DFT results

PbMg₃TeSSe₂ (Cm, #8) by r2SCAN → average Mg-site bond length (4 nearest neighbors) 2.621 Å